* La2NCl (No. 166): r2SCAN mass density 6.166 g cm⁻³, nearest-neighbor distance averaged over all atoms 2.701 Å, lattice constant a 3.772 Å, unit-cell parameter c 21.46 Å, mean bond length between the N site and its 6 nearest neighbours 2.564 Å